crystal, space group, case, functional, remark, result
monoclinic PaGaI6, C2/m, -, r²SCAN+rVV10, -, formation enthalpy -0.86 eV atom⁻¹
tetragonal Pt4Ru, I4/m, -, SevenNet-l3i5 (machine-learned potential), -, atomic volume 15.2 A^3/atom
YZrB4, P6/mmm, "(11-20) surface, 8.0 Å film", SG4, -, density of electronic states g(E) within roughly 0.2 eV on either side of the Fermi level 0.414 states/eV per atom
monoclinic ZrBaSi2O7, C2, -, r²SCAN+D3(BJ), -, lowest Γ-point phonon frequency excluding acoustic modes (imaginary reported as negative) 35.24 cm-1; average electronic part of the relative permittivity 3.312; static refractive index n(0) averaged over directions 1.820
rhombohedral BiAg3S3, R3c, -, r2SCAN meta-GGA, -, second-order elastic constant C11 52.4 GPa; second-order elastic constant C12 30.1 GPa; second-order elastic constant C13 26.7 GPa; second-order elastic constant C33 32.1 GPa; second-order elastic constant C44 11.5 GPa; second-order elastic constant C14 0.4 GPa
"SiZrOxNy glass (Si:Zr = 75:25, O:N = 86:14)", -, -, r²SCAN+rVV10, a learned potential made the glass; this method failed its lab check; its conductivities tend to be low, harmonic Allen-Feldman heat conductivity at 300 K 0.831 W/mK; α(300 K) 0.434 mm²/s
tetragonal ordered Cd0.2Zn0.8Se, I-4m2, Se self-interstitial, r²SCAN with HSE06 band edges, -, charge-state transition level (+/0) referenced to the VBM 0.27 eV; charge-state transition level (+/0) under the CBM 1.84 eV
orthorhombic OsNdH5, Cmcm, -, r2SCAN meta-GGA, 4f levels left out, energy above the convex hull 0.0 meV per atom; density 8.54 g/cm3; formation energy E_f calculated with spin–orbit coupling (SOC) -0.486 eV atom⁻¹
cubic ordered AlSb0.125As0.875, F-43m, for T = 600 K, r2SCAN meta-GGA, -, 50% quantile of the κL-weighted phonon frequency distribution 60 cm-1; 90% quantile of the κL-weighted phonon frequency distribution 116 cm-1
tetragonal AlTiC2, P4/mmm, using the HfAlC2 cell parameters, BEEF-vdW, without LO-TO splitting, highest Γ-point phonon frequency 498 cm-1
monoclinic Sn3Ni2Ca2, C2/m, -, r2SCAN meta-GGA, -, average net Bader charge per Ca atom 1.34 e; average net Bader charge per Ni atom -0.71 e; average net Bader charge per Sn atom -0.42 e
Cmcm TaB(010) on R-3m B6As(10-11), -, -, r²SCAN+rVV10, this method failed a lab check: work of separation, work of separation (WoS) 3.93 J/m2
Sr2IrGa3, P63/mmc, -, r2SCAN meta-GGA, -, orbital-resolved DOS at EF for Sr 4d (eV⁻¹ per Sr atom) 0.33; orbital-resolved DOS at EF for Ir 5d (eV⁻¹ per Ir atom) 0.44; orbital-resolved DOS at EF for Ga 4s (eV⁻¹ per Ga atom) 0.031; orbital-resolved DOS at EF for Ga 4p (eV⁻¹ per Ga atom) 0.41
Cu3Sb0.5As0.5S4, I-42m, random alloy, HSE06 hybrid DFT, -, calculated direct gap Eg^dir 0.63 eV; calculated band-gap bowing 0.01 eV
monoclinic Sn2Ga2Ca3, C2/m, -, r2SCAN meta-GGA, -, electronic density of states at the Fermi level N(EF) 0.30 per eV per atom
orthorhombic MoCa3N4, Pmn2_1, -, r2SCAN meta-GGA, -, per-axis rms displacement of Ca atoms from equilibrium at 298 K 0.088 angstrom; per-axis rms displacement of Mo atoms from equilibrium at 298 K 0.070 angstrom; per-axis rms displacement of N atoms from equilibrium at 298 K 0.091 angstrom
tetragonal IrSr2LiO6, I4/m, -, r2SCAN meta-GGA, the magnetic order is undecided, magnetic moment 0.00 μB per atom
PaRuGa2, P21/m, -, r2SCAN meta-GGA, -, orbital-resolved DOS at EF for Pa 6d (eV⁻¹ per Pa atom) 0.52; orbital-resolved DOS at EF for Pa 5f (eV⁻¹ per Pa atom) 1.14; orbital-resolved DOS at EF for Ru 4d (eV⁻¹ per Ru atom) 0.31; orbital-resolved DOS at EF for Ga 4s (eV⁻¹ per Ga atom) 0.071; orbital-resolved DOS at EF for Ga 4p (eV⁻¹ per Ga atom) 0.22
hexagonal ordered Mg0.75Hg0.25O, P-6m2, -, SevenNet-0 (machine-learned potential), -, lowest Γ-point phonon frequency excluding acoustic modes (imaginary reported as negative) -149.0 cm-1
Ag2GeO3(011)/MgF2(100) interface, -, -, r²SCAN+rVV10 with HSE06 band edges, -, Ev(Ag2GeO3) - Ev(MgF2) 3.78 eV; Ec(Ag2GeO3) - Ec(MgF2) -4.61 eV
CdZnSeS, P3m1, -, r2SCAN meta-GGA, -, averaged Cd self-IFC 99 N/m; averaged Zn self-IFC 93 N/m; averaged Se self-IFC 124 N/m; averaged S self-IFC 138 N/m
orthorhombic Y2Se3 (yttrium(III) selenide), Fddd, (103)-oriented surface, r²SCAN+rVV10, -, surface energy per unit area 0.61 J/m2
triclinic BiIn2Mg2, P-1, -, r²SCAN+rVV10, "metallic, and in good metals electrons carry most of the heat", "bulk/shear modulus ratio 5.30; P-wave velocity VP 2.95 km/s; transverse speed of sound 1.15 km/s; mean sound velocity vm 1.30 km/s; θ_Debye 132 K; κL,min 0.34 W/mK"
tetragonal Ta4CeO12, I4/mmm, -, r2SCAN meta-GGA, -, atomic volume 13.7 A^3/atom
La4InTe3, I4/mmm, -, r²SCAN+rVV10, -, formation enthalpy -1.56 eV atom⁻¹
tetragonal Nb5MgO8, P4/m, -, r2SCAN meta-GGA, elastically unstable, second-order elastic constant C11 260 GPa; second-order elastic constant C12 170 GPa; second-order elastic constant C13 80.4 GPa; second-order elastic constant C33 508 GPa; second-order elastic constant C44 25.7 GPa; second-order elastic constant C66 -18.7 GPa
glassy Ni33W67, -, -, r2SCAN meta-GGA, a learned potential made the glass; some cells are partly ordered, density 16.5 g/cm3
zircon thorium germanate, -, "(110)-oriented surface, 2 O termination above ThGe, from the bulk band edges", r2SCAN meta-GGA, -, surface IP 7.78 eV
monoclinic LaSbO4 (lanthanum orthoantimonate), P2_1/c, -, HSE06 hybrid DFT, -, calculated band gap Eg 4.96 eV
K2Li2US4, C2/m, -, r2SCAN meta-GGA, -, formation enthalpy -1.68 eV atom⁻¹
La0.5Bi0.5LuO3/SrZrO3 heterojunction on La0.5Bi0.5LuO3(001), -, -, a dielectric-dependent hybrid+SOC, this method failed a lab check: barrier for electrons, Ec(SrZrO3) - Ec(La0.5Bi0.5LuO3) 0.853 eV
tetragonal SnPb2CaTe4, P4/mmm, +1.2% equibiaxial strain in (001), DFT (PBEsol), without LO-TO splitting, highest Γ-point phonon frequency 149 cm-1